[AM05] ZrAuGa [P63mc], (11-20) surface, 8.7 Å film: density of states within about 0.2 eV of the Fermi level = 0.821 states/eV per atom
[r2SCAN] AlGa2Ni4Zr [R-3m]: absorption of a small sphere in water (400 to 700 nm) = 22 μm²/μm³, absorption of a small sphere in water (700 to 1350 nm) = 6.3 μm²/μm³
[r2SCAN shifted to the HSE06 gap] PtK2F8 [C2/m]: refractive index at 589 nm (along b) = 1.53, refractive index at 589 nm (at 30° from a) = 1.66, refractive index at 589 nm (at 54° from c) = 1.76
[r2SCAN+U] CeVSbO6 [P-31c]: site moments (Ce) = 0.28 μB, site moments (V) = 1.39 μB